Simulation summary

cubic BaF2 (Fm-3m) by r2SCAN meta-GGA → vibrational entropy (50 K) 9.0 J/(mol K), vibrational entropy (100 K) 30.3 J/(mol K), vibrational entropy (200 K) 68.4 J/(mol K), vibrational entropy (298 K) 95.4 J/(mol K), vibrational entropy (600 K) 145.5 J/(mol K), vibrational entropy (1000 K) 183.3 J/(mol K) [experiment: standard entropy 96.4 J/(mol K) (298 K)]